First-principles data

We ran PBEsol on Ca2Mg3CdSb4 (space group Cm) and found that its unit-cell volume is 556.7 Å³ and its number of formula units Z is 2.